Calculated properties

r2SCAN predicts that the Mn-Co-Ni compound MnCo<sub>6</sub>Ni (Fm-3m) has a net magnetic moment of 15.41 μB/formula unit.
LDA predicts that the Mn-Fe-Ni compound Mn<sub>2</sub>FeNi (P4/mmm) has a net magnetic moment of 6.70 μB/formula unit.